Si2Bi2Se [P-3] was studied in r2SCAN+rVV10, where its magnetic moment equals 0.00 μB per formula unit.

Within r2SCAN+rVV10, K2BiSbTe4 [R-3m] is found to have a magnetic moment of 0.00 μB per formula unit.

Dy2SiTe [R-3m] was studied in DFT-PBE (remark: 4f moments left out), where its total spin moment per formula unit equals 0.00 μB.

iron triantimonide skutterudite was studied in optB86b-vdW (remark: other calculations of this phase find no net moment), where its magnetic moment per formula unit equals 0.99 μB.

Cs2V2Sb2O7 [P-3m1] was studied in PBE+U, where its total magnetic moment equals 0.00 μB/formula unit.

Fe2PtNi [Pmmm] was studied in revTPSS, where its net magnetic moment equals 6.73 μB per formula unit.

MnFe2Co3 [P2/m] was studied in optB88-vdW (remark: another spin order may be lower), where its magnetic moment equals 4.43 μB per formula unit.

CuGeF6 [P-1] was studied in sX-LDA (remark: other calculations of this phase find no net moment), where its total spin moment per formula unit equals 1.00 μB.

Within DFT-r2SCAN, Rb5AgO2(CO3) [Pmm2] is found to have a net magnetisation of 0.00 μB per formula unit.

Within DFT-r2SCAN, Li4Cd5V8O27 [P3] is found to have a total magnetic moment of 0.00 μB/formula unit.

Na2Ni2GeSi [P4mm] was studied in DFT-PBEsol, where its total magnetic moment per formula unit equals 0.00 μB.

Within r2SCAN+rVV10, CsMn2AsPo [C2/m] is found to have a total magnetic moment per formula unit of 0.00 μB.

Within r2SCAN+U, SrY2NiO5 [P21/c] is found to have a total magnetic moment of 0.00 μB per formula unit.

BeNiO2 [P3m1] was studied in DFT-PBE (remark: other calculations of this phase find no net moment), where its total magnetic moment equals 2.0 μB per formula unit.

Sc3FeO [Pm-3m] was studied in DFT-PBEsol (remark: another spin order may be lower), where its magnetic moment equals 1.15 μB per formula unit.

Within r2SCAN+rVV10, aluminum arsenite [R-3] is found to have a net moment of 0.00 μB/formula unit.

Within r2SCAN+rVV10, LaMg3Sb3 [R3m] is found to have a magnetic moment of 0.00 μB per formula unit.

Co2Sn3Te3 [R-3] was studied in DFT-r2SCAN, where its net moment per formula unit equals 0.00 μB.

Within DFT-r2SCAN, CrSiSe2F [P4/mmm] is found to have a net magnetic moment per f.u. of 0.00 μB.

Within DFT-r2SCAN, CrMn2SbN [P4/mmm] is found to have a total magnetic moment of 0.00 μB per formula unit.

Sb2TaReO8 [I-4] was studied in RPBE (remark: another spin order may be lower), where its total magnetic moment equals 1.02 μB/formula unit.

Within DFT-r2SCAN, Rb3Al2(PO4)3 [Cmc21] is found to have a net moment of 0.00 μB/formula unit.

Li4Am(BO3)2 [P42/mnm] was studied in DFT-r2SCAN, where its magnetic moment equals 7.00 μB/formula unit.

SmBi3O6 [Ia-3] was studied in DFT-r2SCAN (remark: 4f moments left out), where its magnetic moment equals 0.00 μB/formula unit.